Computed values

AlKS4 (space group P-1, no. 2)
functional: HSE06 hybrid DFT
computed VBM–CBM gap: 2.79 eV

In2Mn3O14Sb3 (space group C2/m, no. 12)
functional: r2SCAN+U
energy above the convex hull: 40 meV per atom
crystal density: 6.31 g cm⁻³
heat of formation with spin-orbit effects included: -1.829 eV per atom

NSbSr2Zn (space group P21/m, no. 11), for T = 600 K
functional: r2SCAN+rVV10
median free path ℓ of the phonons that carry heat: 12 nm
median group velocity of heat-carrying phonons: 2.2 km/s
median phonon lifetime (heat-carrying modes): 5.3 ps

Ca4Nb2O9 (space group P21/c), electrons
functional: r2SCAN with spin–orbit coupling
thermoelectric power at 300 K and a carrier density of 1e+18 cm⁻³: -575 μV K⁻¹
thermoelectric power at 300 K and a carrier density of 1e+19 cm⁻³: -380 μV K⁻¹
thermoelectric power at 300 K and a carrier density of 1e+20 cm⁻³: -212 μV K⁻¹
thermoelectric power at 300 K and a carrier density of 1e+21 cm⁻³: -87 μV K⁻¹

LaYGaSn (space group Amm2)
functional: r2SCAN meta-GGA
atomic volume: 28.1 Å³/atom

tellurium(IV) oxide (TeO2) (space group P21/c, no. 14), (010) slab
functional: r2SCAN+rVV10
surface IP: 6.21 eV

high-temperature clinoenstatite (magnesium metasilicate) (space group C2/c, no. 15)
functional: r2SCAN meta-GGA
bulk modulus B: 120 GPa
lab value: bulk modulus = 104 GPa (clinoenstatite HP-C2/c, high-pressure phase)

GaSnSrZn2 (space group I4mm, no. 107)
functional: r2SCAN meta-GGA
size of the Zn NMR quadrupolar coupling C_Q: 8.74 MHz
highest nuclear quadrupole resonance frequency of zinc: 2.52 MHz
V_zz(Ga): 2.46 ×10²¹ V/m²
η_Q(Ga): 0.00
size of the Ga NMR quadrupolar coupling C_Q: 10.2 MHz
highest nuclear quadrupole resonance frequency of gallium: 5.09 MHz

Al2GaNiPt2Ti3 (space group Amm2, no. 38)
functional: r2SCAN meta-GGA
ω_p: 2.69 eV
rms band velocity at the Fermi level: 4.07 ×10⁵ m/s
resistivity–mean free path product (ρλ): 31.8 ×10⁻¹⁶ Ω m²
ω_p,min: 0.87 eV
highest plasma frequency ω_p in any direction: 4.48 eV
ρλ product along the best axis: 12.1 ×10⁻¹⁶ Ω m²

BaCuLaSe3 (space group Cmcm, no. 63)
functional: r2SCAN+rVV10 and r2SCAN
Fröhlich coupling constant α for electrons: 1.67
polaron binding energy E_pol (electron): 37 meV
polaronic electron mass: 0.87 m0
hole Fröhlich coupling constant: 1.88
E_bind of the hole polaron: 41 meV
polaronic hole mass: 1.1 m0

Cu2O4Sr (space group I41/a, no. 88), chlorine incorporated on the oxygen sublattice, in equilibrium with the host's decomposition products
functional: r2SCAN with HSE06 band edges
E_form (E_F at midgap): 2.06 eV

molybdenum(III) bromide (MoBr3) (space group R-3c, no. 167)
functional: r2SCAN+U+rVV10
current spin polarization along the optimal direction: 0.00 %
maximal altermagnetic spin-splitting energy: 0.00 eV
average altermagnetic spin splitting: 0.000 eV
altermagnetic (AM) stabilisation energy ΔE = min(E_non-AM) − min(E_AM): -14.3 meV per magnetic atom